Calculated properties

## orthorhombic HfAs2 (hafnium diarsenide) [Pnma, no. 62], mobile electrons
r²SCAN with spin–orbit coupling results
remark: The undoped crystal's own electrons and holes change the coefficient by 10 μV/K or more up to 10²¹ per cm³ at 300 K, up to 10²¹ at 600 K and up to 10²¹ at 900 K, and the second set's often at heavier doping and lower temperature too. Those values hang on the overlap, and on giving electrons and holes the same relaxation time. r2SCAN can close a real gap
Seebeck coefficient at 300 K and a carrier concentration of 1e+18 cm⁻³: -13 μV K⁻¹
Seebeck coefficient at 300 K and a carrier concentration of 1e+19 cm⁻³: -13 μV K⁻¹
Seebeck coefficient at 300 K and a carrier concentration of 1e+20 cm⁻³: -16 μV K⁻¹
Seebeck coefficient at 300 K and a carrier concentration of 1e+21 cm⁻³: -21 μV K⁻¹

## trigonal Ho2O2S (holmium oxysulfide) [P-3m1, no. 164], mobile electrons
HSE06 results
Seebeck coefficient at 300 K and a carrier concentration of 1e+18 cm⁻³: -495 μV K⁻¹
Seebeck coefficient at 300 K and a carrier concentration of 1e+19 cm⁻³: -299 μV K⁻¹
Seebeck coefficient at 300 K and a carrier concentration of 1e+20 cm⁻³: -128 μV K⁻¹
Seebeck coefficient at 300 K and a carrier concentration of 1e+21 cm⁻³: -39 μV K⁻¹

## trigonal Mg2CdO3 [P-3m1, no. 164], mobile electrons
HSE06 with spin–orbit coupling results
Seebeck coefficient at 300 K and a carrier concentration of 1e+18 cm⁻³: -350 μV K⁻¹
Seebeck coefficient at 300 K and a carrier concentration of 1e+19 cm⁻³: -166 μV K⁻¹
Seebeck coefficient at 300 K and a carrier concentration of 1e+20 cm⁻³: -47 μV K⁻¹

## cubic ordered GaSb0.125As0.875 [F-43m, no. 216], mobile electrons
HSE06 with spin–orbit coupling results
Seebeck coefficient at 300 K and a carrier concentration of 1e+18 cm⁻³: -154 μV K⁻¹
Seebeck coefficient at 300 K and a carrier concentration of 1e+19 cm⁻³: -47 μV K⁻¹

## tetragonal barium tungstate, holes
HSE06 with spin–orbit coupling results
Seebeck coefficient at 300 K and a carrier concentration of 1e+18 cm⁻³: 732 μV K⁻¹
Seebeck coefficient at 300 K and a carrier concentration of 1e+19 cm⁻³: 534 μV K⁻¹
Seebeck coefficient at 300 K and a carrier concentration of 1e+20 cm⁻³: 342 μV K⁻¹
Seebeck coefficient at 300 K and a carrier concentration of 1e+21 cm⁻³: 173 μV K⁻¹

## tetragonal Ba2ZrS4 [I4/mmm, no. 139], mobile electrons
HSE06 with spin–orbit coupling results
Seebeck coefficient at 300 K and a carrier concentration of 1e+18 cm⁻³: -450 μV K⁻¹
Seebeck coefficient at 300 K and a carrier concentration of 1e+19 cm⁻³: -252 μV K⁻¹
Seebeck coefficient at 300 K and a carrier concentration of 1e+20 cm⁻³: -70 μV K⁻¹

## LaBi5O9 [Cm], electrons
r²SCAN with spin–orbit coupling results
Seebeck coefficient at 300 K and a carrier concentration of 1e+18 cm⁻³: -564 μV K⁻¹
Seebeck coefficient at 300 K and a carrier concentration of 1e+19 cm⁻³: -366 μV K⁻¹
Seebeck coefficient at 300 K and a carrier concentration of 1e+20 cm⁻³: -177 μV K⁻¹
Seebeck coefficient at 300 K and a carrier concentration of 1e+21 cm⁻³: -42 μV K⁻¹

## monoclinic Ta2PtSe7 [C2/m, no. 12], holes
r²SCAN with spin–orbit coupling results
remark: The undoped crystal's own electrons and holes change the coefficient by 10 μV/K or more up to 10²⁰ per cm³ at 300 K, up to 10²¹ at 600 K and up to 10²¹ at 900 K, and the second set's often at heavier doping and lower temperature too. Those values, of which some even have their sign reversed, hang on the overlap, and on giving electrons and holes the same relaxation time. r2SCAN can close a real gap. HSE06 gives these bands no gap
Seebeck coefficient at 300 K and a carrier concentration of 1e+18 cm⁻³: -8 μV K⁻¹
Seebeck coefficient at 300 K and a carrier concentration of 1e+19 cm⁻³: -9 μV K⁻¹
Seebeck coefficient at 300 K and a carrier concentration of 1e+20 cm⁻³: -11 μV K⁻¹
Seebeck coefficient at 300 K and a carrier concentration of 1e+21 cm⁻³: 26 μV K⁻¹

## SrSb2F12 [P-1], electrons
HSE06 with spin–orbit coupling results
Seebeck coefficient at 300 K and a carrier concentration of 1e+18 cm⁻³: -453 μV K⁻¹
Seebeck coefficient at 300 K and a carrier concentration of 1e+19 cm⁻³: -259 μV K⁻¹
Seebeck coefficient at 300 K and a carrier concentration of 1e+20 cm⁻³: -96 μV K⁻¹

## trigonal AsTe [P-3m1, no. 164], holes
r²SCAN with spin–orbit coupling results
remark: The undoped crystal's own electrons and holes change the coefficient by 10 μV/K or more up to 10¹⁹ per cm³ at 300 K, up to 10²⁰ at 600 K and up to 10²⁰ at 900 K, and the second set's often at heavier doping and lower temperature too. Those values, of which some even have their sign reversed, hang on the overlap, and on giving electrons and holes the same relaxation time. r2SCAN can close a real gap
Seebeck coefficient at 300 K and a carrier concentration of 1e+18 cm⁻³: -34 μV K⁻¹
Seebeck coefficient at 300 K and a carrier concentration of 1e+20 cm⁻³: 88 μV K⁻¹
Seebeck coefficient at 300 K and a carrier concentration of 1e+21 cm⁻³: 10 μV K⁻¹

## CaGaAlSe4 [P4/nbm], holes
HSE06 with spin–orbit coupling results
Seebeck coefficient at 300 K and a carrier concentration of 1e+18 cm⁻³: 585 μV K⁻¹
Seebeck coefficient at 300 K and a carrier concentration of 1e+19 cm⁻³: 387 μV K⁻¹
Seebeck coefficient at 300 K and a carrier concentration of 1e+20 cm⁻³: 198 μV K⁻¹
Seebeck coefficient at 300 K and a carrier concentration of 1e+21 cm⁻³: 53 μV K⁻¹

## dolomite-type BaSn(BO3)2, mobile electrons
r²SCAN with spin–orbit coupling results
Seebeck coefficient at 300 K and a carrier concentration of 1e+18 cm⁻³: -451 μV K⁻¹
Seebeck coefficient at 300 K and a carrier concentration of 1e+19 cm⁻³: -257 μV K⁻¹
Seebeck coefficient at 300 K and a carrier concentration of 1e+20 cm⁻³: -98 μV K⁻¹
Seebeck coefficient at 300 K and a carrier concentration of 1e+21 cm⁻³: -31 μV K⁻¹

## monoclinic SeS2 (selenium disulfide) [C2, no. 5], mobile electrons
r²SCAN with spin–orbit coupling results
Seebeck coefficient at 300 K and a carrier concentration of 1e+18 cm⁻³: -523 μV K⁻¹
Seebeck coefficient at 300 K and a carrier concentration of 1e+19 cm⁻³: -329 μV K⁻¹
Seebeck coefficient at 300 K and a carrier concentration of 1e+20 cm⁻³: -168 μV K⁻¹
Seebeck coefficient at 300 K and a carrier concentration of 1e+21 cm⁻³: -84 μV K⁻¹

## monoclinic BaSrTiSe4 [P21/m, no. 11], holes
r²SCAN with spin–orbit coupling results
Seebeck coefficient at 300 K and a carrier concentration of 1e+18 cm⁻³: 629 μV K⁻¹
Seebeck coefficient at 300 K and a carrier concentration of 1e+19 cm⁻³: 431 μV K⁻¹
Seebeck coefficient at 300 K and a carrier concentration of 1e+20 cm⁻³: 234 μV K⁻¹
Seebeck coefficient at 300 K and a carrier concentration of 1e+21 cm⁻³: 65 μV K⁻¹

## scheelite-type silver pertechnetate [I41/a, no. 88], mobile electrons
HSE06 with spin–orbit coupling results
Seebeck coefficient at 300 K and a carrier concentration of 1e+18 cm⁻³: -589 μV K⁻¹
Seebeck coefficient at 300 K and a carrier concentration of 1e+19 cm⁻³: -392 μV K⁻¹
Seebeck coefficient at 300 K and a carrier concentration of 1e+20 cm⁻³: -204 μV K⁻¹
Seebeck coefficient at 300 K and a carrier concentration of 1e+21 cm⁻³: -53 μV K⁻¹

## Ba4Nb2TeO12 [R3m], electrons
r²SCAN with spin–orbit coupling results
Seebeck coefficient at 300 K and a carrier concentration of 1e+18 cm⁻³: -612 μV K⁻¹
Seebeck coefficient at 300 K and a carrier concentration of 1e+19 cm⁻³: -416 μV K⁻¹
Seebeck coefficient at 300 K and a carrier concentration of 1e+20 cm⁻³: -238 μV K⁻¹
Seebeck coefficient at 300 K and a carrier concentration of 1e+21 cm⁻³: -135 μV K⁻¹

## LaMgAuP2 [P3m1], holes
HSE06 with spin–orbit coupling results
Seebeck coefficient at 300 K and a carrier concentration of 1e+18 cm⁻³: 426 μV K⁻¹
Seebeck coefficient at 300 K and a carrier concentration of 1e+19 cm⁻³: 240 μV K⁻¹
Seebeck coefficient at 300 K and a carrier concentration of 1e+20 cm⁻³: 90 μV K⁻¹
Seebeck coefficient at 300 K and a carrier concentration of 1e+21 cm⁻³: 23 μV K⁻¹

## monoclinic Zn2VO3(PO4) [Cm, no. 8], mobile electrons
r²SCAN with spin–orbit coupling results
remark: The electrons are so heavy that they may hop rather than move in bands, which the calculation assumes
Seebeck coefficient at 300 K and a carrier concentration of 1e+18 cm⁻³: -730 μV K⁻¹
Seebeck coefficient at 300 K and a carrier concentration of 1e+19 cm⁻³: -532 μV K⁻¹
Seebeck coefficient at 300 K and a carrier concentration of 1e+20 cm⁻³: -334 μV K⁻¹
Seebeck coefficient at 300 K and a carrier concentration of 1e+21 cm⁻³: -151 μV K⁻¹

## NiSiTe [Pca21], electrons
HSE06 with spin–orbit coupling results
Seebeck coefficient at 300 K and a carrier concentration of 1e+18 cm⁻³: 36 μV K⁻¹
Seebeck coefficient at 300 K and a carrier concentration of 1e+19 cm⁻³: 35 μV K⁻¹
Seebeck coefficient at 300 K and a carrier concentration of 1e+20 cm⁻³: 30 μV K⁻¹
Seebeck coefficient at 300 K and a carrier concentration of 1e+21 cm⁻³: -19 μV K⁻¹

## BaAuSe3 [P21/m], electrons
r²SCAN with spin–orbit coupling results
remark: The undoped crystal's own electrons and holes change the coefficient by 10 μV/K or more up to 10²¹ per cm³ at 300 K, up to 10²¹ at 600 K and up to 10²¹ at 900 K, and the second set's often at heavier doping and lower temperature too. Those values, of which some even have their sign reversed, hang on the overlap, and on giving electrons and holes the same relaxation time. r2SCAN can close a real gap. HSE06 gives these bands no gap
Seebeck coefficient at 300 K and a carrier concentration of 1e+18 cm⁻³: 0 μV K⁻¹
Seebeck coefficient at 300 K and a carrier concentration of 1e+19 cm⁻³: 0 μV K⁻¹
Seebeck coefficient at 300 K and a carrier concentration of 1e+20 cm⁻³: 1 μV K⁻¹
Seebeck coefficient at 300 K and a carrier concentration of 1e+21 cm⁻³: 3 μV K⁻¹

## triclinic C8H8O4Zn [P-1, no. 2], mobile electrons
r²SCAN with spin–orbit coupling results
Seebeck coefficient at 300 K and a carrier concentration of 1e+18 cm⁻³: -557 μV K⁻¹
Seebeck coefficient at 300 K and a carrier concentration of 1e+19 cm⁻³: -359 μV K⁻¹
Seebeck coefficient at 300 K and a carrier concentration of 1e+20 cm⁻³: -170 μV K⁻¹
Seebeck coefficient at 300 K and a carrier concentration of 1e+21 cm⁻³: -23 μV K⁻¹

## BaSn2IF5 [Pmma], holes
HSE06 with spin–orbit coupling results
Seebeck coefficient at 300 K and a carrier concentration of 1e+18 cm⁻³: 521 μV K⁻¹
Seebeck coefficient at 300 K and a carrier concentration of 1e+19 cm⁻³: 323 μV K⁻¹
Seebeck coefficient at 300 K and a carrier concentration of 1e+20 cm⁻³: 131 μV K⁻¹

## orthorhombic HgZn2S3 [Fdd2, no. 43], holes
HSE06 with spin–orbit coupling results
Seebeck coefficient at 300 K and a carrier concentration of 1e+18 cm⁻³: 555 μV K⁻¹
Seebeck coefficient at 300 K and a carrier concentration of 1e+19 cm⁻³: 360 μV K⁻¹
Seebeck coefficient at 300 K and a carrier concentration of 1e+20 cm⁻³: 186 μV K⁻¹
Seebeck coefficient at 300 K and a carrier concentration of 1e+21 cm⁻³: 59 μV K⁻¹

## orthorhombic ZnGeO3 (zinc metagermanate) [Pnma, no. 62], mobile electrons
HSE06 with spin–orbit coupling results
Seebeck coefficient at 300 K and a carrier concentration of 1e+18 cm⁻³: -324 μV K⁻¹
Seebeck coefficient at 300 K and a carrier concentration of 1e+19 cm⁻³: -144 μV K⁻¹
Seebeck coefficient at 300 K and a carrier concentration of 1e+20 cm⁻³: -39 μV K⁻¹